Calculated properties

Task: estimate the DFT-r2SCAN result for CuScOS [P4/nmm].
Answer: phonon free energy Fph(50 K) 47 meV atom⁻¹, phonon free energy Fph(100 K) 44 meV atom⁻¹, phonon free energy Fph(200 K) 30 meV atom⁻¹, phonon free energy Fph(298 K) 6 meV atom⁻¹, phonon free energy Fph(600 K) -107 meV atom⁻¹ and phonon free energy Fph(1000 K) -314 meV atom⁻¹

Task: estimate the r²SCAN+rVV10 result for CuH10C10P2O2I [C2].
Answer: phonon free energy Fph(50 K) 189 meV atom⁻¹, phonon free energy Fph(100 K) 187 meV atom⁻¹, phonon free energy Fph(200 K) 179 meV atom⁻¹, phonon free energy Fph(298 K) 166 meV atom⁻¹, phonon free energy Fph(600 K) 107 meV atom⁻¹ and phonon free energy Fph(1000 K) -11 meV atom⁻¹

Task: estimate the DFT-r2SCAN result for hexagonal Bi(BF4)3 [P63/m, hexagonal].
Answer: phonon free energy Fph(50 K) 80 meV atom⁻¹, phonon free energy Fph(100 K) 77 meV atom⁻¹, phonon free energy Fph(200 K) 65 meV atom⁻¹, phonon free energy Fph(298 K) 46 meV atom⁻¹, phonon free energy Fph(600 K) -47 meV atom⁻¹ and phonon free energy Fph(1000 K) -222 meV atom⁻¹

Task: estimate the DFT-r2SCAN result for rhombohedral In3GaO6 [R-3, rhombohedral].
Answer: phonon free energy Fph(50 K) 63 meV atom⁻¹, phonon free energy Fph(100 K) 62 meV atom⁻¹, phonon free energy Fph(200 K) 53 meV atom⁻¹, phonon free energy Fph(298 K) 36 meV atom⁻¹, phonon free energy Fph(600 K) -51 meV atom⁻¹ and phonon free energy Fph(1000 K) -222 meV atom⁻¹

Q: What does DFT-r2SCAN give for monoclinic YCuW2O8 [P2/c, monoclinic]?
A: The phonon free energy Fph(50 K) is 67 meV atom⁻¹, the phonon free energy Fph(100 K) is 65 meV atom⁻¹, the phonon free energy Fph(200 K) is 53 meV atom⁻¹, the phonon free energy Fph(298 K) is 35 meV atom⁻¹, the phonon free energy Fph(600 K) is -58 meV atom⁻¹ and the phonon free energy Fph(1000 K) is -236 meV atom⁻¹.

Q: What does r²SCAN+rVV10 give for orthorhombic MgCdTe2 [Amm2, orthorhombic]?
A: The phonon free energy Fph(50 K) is 22 meV atom⁻¹, the phonon free energy Fph(100 K) is 14 meV atom⁻¹, the phonon free energy Fph(200 K) is -14 meV atom⁻¹, the phonon free energy Fph(298 K) is -53 meV atom⁻¹, the phonon free energy Fph(600 K) is -219 meV atom⁻¹ and the phonon free energy Fph(1000 K) is -497 meV atom⁻¹.

Q: What does DFT-r2SCAN give for orthorhombic Cr3C [Pnma, orthorhombic]?
A: The phonon free energy Fph(50 K) is 60 meV atom⁻¹, the phonon free energy Fph(100 K) is 59 meV atom⁻¹, the phonon free energy Fph(200 K) is 51 meV atom⁻¹, the phonon free energy Fph(298 K) is 36 meV atom⁻¹, the phonon free energy Fph(600 K) is -51 meV atom⁻¹ and the phonon free energy Fph(1000 K) is -221 meV atom⁻¹.

Task: estimate the r²SCAN+rVV10 result for RbTlSiS3 [C2/m].
Answer: phonon free energy Fph(50 K) 35 meV atom⁻¹, phonon free energy Fph(100 K) 28 meV atom⁻¹, phonon free energy Fph(200 K) 3 meV atom⁻¹, phonon free energy Fph(298 K) -31 meV atom⁻¹, phonon free energy Fph(600 K) -179 meV atom⁻¹ and phonon free energy Fph(1000 K) -433 meV atom⁻¹

Q: What does r²SCAN+U give for orthorhombic CsFe2F6 [Pnma, orthorhombic]?
A: The phonon free energy Fph(50 K) is 44 meV atom⁻¹, the phonon free energy Fph(100 K) is 41 meV atom⁻¹, the phonon free energy Fph(200 K) is 25 meV atom⁻¹, the phonon free energy Fph(298 K) is -1 meV atom⁻¹, the phonon free energy Fph(600 K) is -119 meV atom⁻¹ and the phonon free energy Fph(1000 K) is -334 meV atom⁻¹.

Q: What does DFT-r2SCAN give for SrGa4S7 [Pmn21]?
A: The phonon free energy Fph(50 K) is 39 meV atom⁻¹, the phonon free energy Fph(100 K) is 36 meV atom⁻¹, the phonon free energy Fph(200 K) is 19 meV atom⁻¹, the phonon free energy Fph(298 K) is -8 meV atom⁻¹, the phonon free energy Fph(600 K) is -132 meV atom⁻¹ and the phonon free energy Fph(1000 K) is -354 meV atom⁻¹.

Task: estimate the DFT-r2SCAN result for Pt2Al [Pnma].
Answer: phonon free energy Fph(50 K) 30 meV atom⁻¹, phonon free energy Fph(100 K) 25 meV atom⁻¹, phonon free energy Fph(200 K) 4 meV atom⁻¹, phonon free energy Fph(298 K) -28 meV atom⁻¹, phonon free energy Fph(600 K) -169 meV atom⁻¹ and phonon free energy Fph(1000 K) -415 meV atom⁻¹

Task: estimate the DFT-r2SCAN result for Li2RuF6 [P42/mnm].
Answer: phonon free energy Fph(50 K) 59 meV atom⁻¹, phonon free energy Fph(100 K) 57 meV atom⁻¹, phonon free energy Fph(200 K) 48 meV atom⁻¹, phonon free energy Fph(298 K) 30 meV atom⁻¹, phonon free energy Fph(600 K) -62 meV atom⁻¹ and phonon free energy Fph(1000 K) -240 meV atom⁻¹

Task: estimate the DFT-r2SCAN result for tetragonal Ti5GeSb2 [I4/mcm, tetragonal].
Answer: phonon free energy Fph(50 K) 36 meV atom⁻¹, phonon free energy Fph(100 K) 33 meV atom⁻¹, phonon free energy Fph(200 K) 18 meV atom⁻¹, phonon free energy Fph(298 K) -8 meV atom⁻¹, phonon free energy Fph(600 K) -130 meV atom⁻¹ and phonon free energy Fph(1000 K) -350 meV atom⁻¹

Q: What does DFT-r2SCAN give for CuPtGaO4 [Imma]?
A: The phonon free energy Fph(50 K) is 65 meV atom⁻¹, the phonon free energy Fph(100 K) is 63 meV atom⁻¹, the phonon free energy Fph(200 K) is 54 meV atom⁻¹, the phonon free energy Fph(298 K) is 37 meV atom⁻¹, the phonon free energy Fph(600 K) is -51 meV atom⁻¹ and the phonon free energy Fph(1000 K) is -223 meV atom⁻¹.

Task: estimate the DFT-r2SCAN result for G-phase Sc6Co16Si7.
Answer: phonon free energy Fph(50 K) 44 meV atom⁻¹, phonon free energy Fph(100 K) 43 meV atom⁻¹, phonon free energy Fph(200 K) 32 meV atom⁻¹, phonon free energy Fph(298 K) 11 meV atom⁻¹, phonon free energy Fph(600 K) -93 meV atom⁻¹ and phonon free energy Fph(1000 K) -290 meV atom⁻¹

Task: estimate the DFT-r2SCAN result for trigonal BiSnSbO6 [P-31c, trigonal].
Answer: phonon free energy Fph(50 K) 65 meV atom⁻¹, phonon free energy Fph(100 K) 63 meV atom⁻¹, phonon free energy Fph(200 K) 52 meV atom⁻¹, phonon free energy Fph(298 K) 35 meV atom⁻¹, phonon free energy Fph(600 K) -56 meV atom⁻¹ and phonon free energy Fph(1000 K) -231 meV atom⁻¹

Q: What does r²SCAN+U give for monoclinic Ga2AlVO6 [C2/c, monoclinic]?
A: The phonon free energy Fph(50 K) is 79 meV atom⁻¹, the phonon free energy Fph(100 K) is 78 meV atom⁻¹, the phonon free energy Fph(200 K) is 72 meV atom⁻¹, the phonon free energy Fph(298 K) is 60 meV atom⁻¹, the phonon free energy Fph(600 K) is -10 meV atom⁻¹ and the phonon free energy Fph(1000 K) is -158 meV atom⁻¹.

Task: estimate the DFT-r2SCAN result for monoclinic MgGa2TeO6 [C2/c, monoclinic].
Answer: phonon free energy Fph(50 K) 69 meV atom⁻¹, phonon free energy Fph(100 K) 67 meV atom⁻¹, phonon free energy Fph(200 K) 59 meV atom⁻¹, phonon free energy Fph(298 K) 43 meV atom⁻¹, phonon free energy Fph(600 K) -41 meV atom⁻¹ and phonon free energy Fph(1000 K) -207 meV atom⁻¹

Q: What does r²SCAN+rVV10 give for orthorhombic Ca3Se2S [Immm, orthorhombic]?
A: The phonon free energy Fph(50 K) is 31 meV atom⁻¹, the phonon free energy Fph(100 K) is 28 meV atom⁻¹, the phonon free energy Fph(200 K) is 11 meV atom⁻¹, the phonon free energy Fph(298 K) is -17 meV atom⁻¹, the phonon free energy Fph(600 K) is -147 meV atom⁻¹ and the phonon free energy Fph(1000 K) is -378 meV atom⁻¹.

Task: estimate the DFT-r2SCAN result for NdCrOSe2 [C2/m].
Answer: phonon free energy Fph(50 K) 39 meV atom⁻¹, phonon free energy Fph(100 K) 36 meV atom⁻¹, phonon free energy Fph(200 K) 21 meV atom⁻¹, phonon free energy Fph(298 K) -5 meV atom⁻¹, phonon free energy Fph(600 K) -125 meV atom⁻¹ and phonon free energy Fph(1000 K) -343 meV atom⁻¹

Task: estimate the r²SCAN+rVV10 result for TeO2 [C2/c].
Answer: phonon free energy Fph(50 K) 64 meV atom⁻¹, phonon free energy Fph(100 K) 62 meV atom⁻¹, phonon free energy Fph(200 K) 50 meV atom⁻¹, phonon free energy Fph(298 K) 30 meV atom⁻¹, phonon free energy Fph(600 K) -66 meV atom⁻¹ and phonon free energy Fph(1000 K) -248 meV atom⁻¹

Task: estimate the DFT-r2SCAN result for monoclinic Li2SeO4·H2O [P21, monoclinic].
Answer: phonon free energy Fph(50 K) 124 meV atom⁻¹, phonon free energy Fph(100 K) 123 meV atom⁻¹, phonon free energy Fph(200 K) 114 meV atom⁻¹, phonon free energy Fph(298 K) 100 meV atom⁻¹, phonon free energy Fph(600 K) 26 meV atom⁻¹ and phonon free energy Fph(1000 K) -121 meV atom⁻¹

Q: What does r²SCAN+U give for Cr3B7O13I [F-43c]?
A: The phonon free energy Fph(50 K) is 113 meV atom⁻¹, the phonon free energy Fph(100 K) is 112 meV atom⁻¹, the phonon free energy Fph(200 K) is 107 meV atom⁻¹, the phonon free energy Fph(298 K) is 98 meV atom⁻¹, the phonon free energy Fph(600 K) is 42 meV atom⁻¹ and the phonon free energy Fph(1000 K) is -80 meV atom⁻¹.

Q: What does r²SCAN+rVV10 give for monoclinic CaNb2F12 [C2, monoclinic]?
A: The phonon free energy Fph(50 K) is 54 meV atom⁻¹, the phonon free energy Fph(100 K) is 51 meV atom⁻¹, the phonon free energy Fph(200 K) is 36 meV atom⁻¹, the phonon free energy Fph(298 K) is 12 meV atom⁻¹, the phonon free energy Fph(600 K) is -98 meV atom⁻¹ and the phonon free energy Fph(1000 K) is -300 meV atom⁻¹.

Task: estimate the DFT-r2SCAN result for orthorhombic Mn3As [Cmcm, orthorhombic].
Answer: phonon free energy Fph(50 K) 30 meV atom⁻¹, phonon free energy Fph(100 K) 26 meV atom⁻¹, phonon free energy Fph(298 K) -22 meV atom⁻¹, phonon free energy Fph(600 K) -156 meV atom⁻¹ and phonon free energy Fph(1000 K) -394 meV atom⁻¹

Q: What does DFT-r2SCAN give for tetragonal DyCu4Al8 [I4/mmm, tetragonal]?
A: The phonon free energy Fph(50 K) is 40 meV atom⁻¹, the phonon free energy Fph(100 K) is 38 meV atom⁻¹, the phonon free energy Fph(200 K) is 24 meV atom⁻¹, the phonon free energy Fph(298 K) is 1 meV atom⁻¹, the phonon free energy Fph(600 K) is -113 meV atom⁻¹ and the phonon free energy Fph(1000 K) is -322 meV atom⁻¹.

Q: What does DFT-r2SCAN give for trigonal CsScMo2O8 [P-3m1, trigonal]?
A: The phonon free energy Fph(50 K) is 65 meV atom⁻¹, the phonon free energy Fph(100 K) is 62 meV atom⁻¹, the phonon free energy Fph(200 K) is 47 meV atom⁻¹, the phonon free energy Fph(298 K) is 24 meV atom⁻¹, the phonon free energy Fph(600 K) is -82 meV atom⁻¹ and the phonon free energy Fph(1000 K) is -277 meV atom⁻¹.

Q: What does DFT-r2SCAN give for orthorhombic MnGeN2 [Pna21, orthorhombic]?
A: The phonon free energy Fph(50 K) is 74 meV atom⁻¹, the phonon free energy Fph(100 K) is 73 meV atom⁻¹, the phonon free energy Fph(200 K) is 65 meV atom⁻¹, the phonon free energy Fph(298 K) is 51 meV atom⁻¹, the phonon free energy Fph(600 K) is -29 meV atom⁻¹ and the phonon free energy Fph(1000 K) is -188 meV atom⁻¹.

Q: What does r²SCAN+rVV10 give for tetragonal GaAlSb2 [P-4m2, tetragonal]?
A: The phonon free energy Fph(50 K) is 31 meV atom⁻¹, the phonon free energy Fph(100 K) is 27 meV atom⁻¹, the phonon free energy Fph(200 K) is 6 meV atom⁻¹, the phonon free energy Fph(298 K) is -25 meV atom⁻¹, the phonon free energy Fph(600 K) is -164 meV atom⁻¹ and the phonon free energy Fph(1000 K) is -407 meV atom⁻¹.

Task: estimate the DFT-r2SCAN result for orthorhombic Ga3PSe3 [Pmn21, orthorhombic].
Answer: phonon free energy Fph(50 K) 34 meV atom⁻¹, phonon free energy Fph(100 K) 29 meV atom⁻¹, phonon free energy Fph(200 K) 10 meV atom⁻¹, phonon free energy Fph(298 K) -19 meV atom⁻¹, phonon free energy Fph(600 K) -152 meV atom⁻¹ and phonon free energy Fph(1000 K) -388 meV atom⁻¹

Q: What does DFT-r2SCAN give for rhombohedral BiZn2ScO6 [R3, rhombohedral]?
A: The phonon free energy Fph(50 K) is 60 meV atom⁻¹, the phonon free energy Fph(100 K) is 58 meV atom⁻¹, the phonon free energy Fph(200 K) is 48 meV atom⁻¹, the phonon free energy Fph(298 K) is 30 meV atom⁻¹, the phonon free energy Fph(600 K) is -62 meV atom⁻¹ and the phonon free energy Fph(1000 K) is -241 meV atom⁻¹.

Task: estimate the r²SCAN+rVV10 result for monoclinic In2S5 [Cc, monoclinic].
Answer: phonon free energy Fph(50 K) 37 meV atom⁻¹, phonon free energy Fph(100 K) 32 meV atom⁻¹, phonon free energy Fph(200 K) 13 meV atom⁻¹, phonon free energy Fph(298 K) -16 meV atom⁻¹, phonon free energy Fph(600 K) -148 meV atom⁻¹ and phonon free energy Fph(1000 K) -381 meV atom⁻¹